We ran r2SCAN + SOC on Li₂BaCd₂Ge₂ [R3̄m, no. 166] (remark: The undoped crystal's own electrons and holes change the coefficient by 10 μV/K or more up to 10²¹ per cm³ at 300 K, up to 10²¹ at 600 K and up to 10²¹ at 900 K, and the second set's often at heavier doping and lower temperature too. Those values, of which some even have their sign reversed, hang on the overlap, and on giving electrons and holes the same relaxation time. r2SCAN can close a real gap. HSE06 gives these bands no gap) and found that its Seebeck coefficient at zero doping and T = 300 K is -9 μV K⁻¹, its Seebeck coefficient at zero doping and T = 600 K is -15 μV K⁻¹ and its Seebeck coefficient at zero doping and T = 900 K is -15 μV K⁻¹.
When BaRhPtBi₂ [P2₁/m, no. 11] is calculated with r2SCAN+rVV10, the ħω_p is 3.27 eV, the root-mean-square Fermi velocity is 4.39 ×10⁵ m/s, the ρλ is 22.2 ×10⁻¹⁶ Ω m², the ħω_p,min is 1.36 eV, the Drude plasma energy (maximum over directions) is 4.19 eV and the figure of merit ρλ along the optimal transport axis is 13.6 ×10⁻¹⁶ Ω m².
We ran DFT-PBEsol on Ba₂Cu [I4/mmm, no. 139] (on the lattice of Ba2Ag) (remark: without LO-TO splitting) and found that its maximum zone-center phonon frequency (no LO-TO splitting) is 95 cm-1.
We ran DFT (r2SCAN) on Zr₃AlC₂ MAX phase and found that its ρλ product along the least favorable axis is 78.4 ×10⁻¹⁶ Ω m².
We ran HSE06 with r2SCAN's spin-orbit shift on a WSe₂/ZrSe₃ van der Waals heterostructure and found that its calculated bandgap of ZrSe₃ is 1.22 eV and its calculated bandgap of WSe₂ is 1.72 eV.
When amorphous silicon yttrium boron oxide (Si₀.₄₉Y₀.₃B₀.₂₁O₁.₇₄₅) is calculated with r2SCAN+rVV10 (remark: a learned potential made the glass), the P-wave velocity VP is 5.39 km/s and the transverse sound velocity is 3.01 km/s.
When U₃Ir₃Sb₄ [I4̄3d, no. 220] is calculated with DFT (r2SCAN), the Fermi-level DOS including spin-orbit effects is 0.62 per eV per atom.
When La₄Cu [I4/m, no. 87] is calculated with DFT (r2SCAN), the fractional change in magnetic moment per fractional change in volume is 1.95 and the K is 29.5 GPa.
We ran r2SCAN+rVV10 on K4TlCe3Se8 [R-3m] and found that its Tl 6s contribution to N(EF) in states per eV per Tl atom is 0.80, its Tl 6p contribution to N(EF) in states per eV per Tl atom is 0.014, its Ce 5d contribution to N(EF) in states per eV per Ce atom is 0.11, its Ce 4f contribution to N(EF) in states per eV per Ce atom is 4.58 and its Se 4p contribution to N(EF) in states per eV per Se atom is 0.15.
We ran DFT (r2SCAN) on Ba₂ZnF₈ [C2/m, no. 12] and found that its density is 5.05 g/cm³.
When a dilute B solute on C's site in rock-salt TiC [Fm-3m] is calculated with DFT (r2SCAN), the solution enthalpy at the solid solubility limit is 1.45 eV, the solute misfit volume is 2.4 Å³ per solute atom and the strongest solute–vacancy binding energy among neighboring sites is 0.02 eV.
When Cu₂CdSnSe₂S₂ [C2, no. 5] is calculated with DFT (r2SCAN), the me* (DOS) is 0.050 m_e, the effective density of states for electrons at room temperature is 2.8e+17 cm^-3, the energy difference between the first and second conduction bands is 1.97 eV, the hole effective mass is 0.89 m_e, the valence band DOS mass is 1.8 m_e and the Nv at room temperature is 5.9e+19 cm^-3.
When InAsSe [Pnma, no. 62] is calculated with r2SCAN + SOC (remark: The undoped crystal's own electrons and holes change the coefficient by 10 μV/K or more up to 10¹⁸ per cm³ at 900 K, and the second set's often at heavier doping and lower temperature too. Those values hang on the gap, and on giving electrons and holes the same relaxation time. r2SCAN usually makes a gap too narrow. HSE06 gives these bands a gap of 1.22 eV), the intrinsic electrical conductivity in the b direction divided by the relaxation time at 600 K is 0.0016 ×10¹⁸ per Ω m s, the intrinsic electrical conductivity in the b direction divided by the relaxation time at 900 K is 0.065 ×10¹⁸ per Ω m s, the c-axis electrical conductivity per relaxation time σ/τ of the undoped material at 600 K is 0.0011 ×10¹⁸ per Ω m s and the c-axis electrical conductivity per relaxation time σ/τ of the undoped material at 900 K is 0.037 ×10¹⁸ per Ω m s.
We ran r2SCAN+U+rVV10 on RbTlFe2I8 [C2/m] and found that its separation of the two highest valence bands in the VBM spin channel is 0.00 eV.
We ran HSE06 + SOC on electrons in ZnInAlTe3Se [P1] and found that its Seebeck coefficient α for a doping density of 1e+18/cm³ at room temperature is -430 μV K⁻¹, its Seebeck coefficient α for a doping density of 1e+19/cm³ at room temperature is -244 μV K⁻¹, its Seebeck coefficient α for a doping density of 1e+20/cm³ at room temperature is -104 μV K⁻¹ and its Seebeck coefficient α for a doping density of 1e+21/cm³ at room temperature is -30 μV K⁻¹.
When LaGdO₂Cl₂ [P4mm, no. 99] is calculated with hybrid DFT (HSE06), the calculated minimum direct band gap is 5.81 eV.
When MoPd₂Au₂ [P3̄m1, no. 164] is calculated with DFT (r2SCAN), the hyperbolic spectral bandwidth Δ(ħω) is 0.00 eV and the mean imaginary part of the interband dielectric function from 800 to 2500 nm is 43.
When ZnAl₄Sb₄S [R3m, no. 160] is calculated with PET-OMat-S (machine-learned potential), the lowest optical-branch frequency at the BZ center (negative for an imaginary mode) is 36.28 cm-1.
When O_B in Pd₅Cu₅B₂ [F4̄3m, no. 216] (1 in 4) is calculated with hybrid DFT (HSE06), the DOS near EF (about ±0.4 eV) is 0.233 states/eV per atom.
When Ba₂YO₃Br [P4/nmm, no. 129] is calculated with DFT (r2SCAN), the shear modulus μ is 33.5 GPa, the Young's modulus E is 84.4 GPa, the Poisson's ratio is 0.26, the density is 5.46 g/cm³, the K is 56.4 GPa and the AU is 0.48.
We ran PET-OMAD-S (machine-learned potential) on Al7P3As4 [R3m] and found that its lowest optical-branch frequency at the BZ center (negative for an imaginary mode) is 41.85 cm-1, its mean phonon thermal conductivity κph at a temperature of 300 K is 36.77 W/mK, its lattice contribution to the thermal conductivity normal to the c axis at room temperature is 42.90 W/mK, its c-axis lattice thermal conductivity at room temperature is 24.53 W/mK and its average κL at room temperature (isotopically pure) is 36.77 W/mK.
When Zn₂PI [I4̄2d, no. 122] is calculated with DFT (r2SCAN), the density is 4.67 g/cm³, the formation energy ΔEcp relative to the most competing phases is -12 meV per atom and the cohesive energy Ec is 2.35 eV atom⁻¹.
When Ba2Zn2SbAsF2 [P4mm] is calculated with DFT (r2SCAN), the energy spacing of the two uppermost valence bands is 0.00 eV.
When sanmartinite (ZnWO₄) is calculated with DFT (r2SCAN), the shear modulus μ is 55 GPa and the Young's modulus E is 149 GPa.
When RaLaCuTe₃ [Cmcm, no. 63] is calculated with r2SCAN+rVV10, the first-neighbor distance r(Cu–Te) is 2.66 Å, the first-neighbor distance r(La–Te) is 3.13 Å and the first-neighbor distance r(Ra–Te) is 3.55 Å.
When Sr₂PdIrO₆ [C2/m, no. 12] (at 300 K) is calculated with DFT (r2SCAN), the phonon frequency below which 50% of the heat is carried is 51 cm-1 and the phonon frequency below which 90% of the heat is carried is 141 cm-1.
When hole transport in InSiSe₃ [P3̄1m, no. 162] is calculated with HSE06 + SOC, the maximum PF/τ at room temperature is 18 ×10¹⁰ W/(m K² s), the maximum PF/τ at 600 K is 42 ×10¹⁰ W/(m K² s) and the maximum PF/τ at 900 K is 59 ×10¹⁰ W/(m K² s).
We ran DFT (r2SCAN) on Rb₂MgI₃Cl [Immm, no. 71] and found that its lowest optical-branch frequency at the BZ center (negative for an imaginary mode) is 29.60 cm-1, its direction-averaged optical dielectric constant is 3.032 and its mean long-wavelength refractive index is 1.741.
We ran r2SCAN+U on BaMn₂V₂O₈ [I4₁/acd, no. 142] and found that its rms atomic displacement of barium per Cartesian direction at 298 K is 0.102 Å, its rms atomic displacement of manganese per Cartesian direction at 298 K is 0.083 Å, its rms atomic displacement of vanadium per Cartesian direction at 298 K is 0.076 Å and its rms atomic displacement of oxygen per Cartesian direction at 298 K is 0.098 Å.
We ran DFT-PBEsol on K2NiF4-type Ca₂SiO₄ (at 16 GPa) and found that its me* is 0.57 m_e.
We ran DFT (r2SCAN) on Sr₂Ag₃ [Cmcm, no. 63] and found that its shear modulus μ is 15 GPa and its Young's modulus E is 39 GPa.
When the Hf₅Sn₃–InP(001) interface is calculated with DFT (r2SCAN), the specific interfacial energy is -0.19 J/m^2.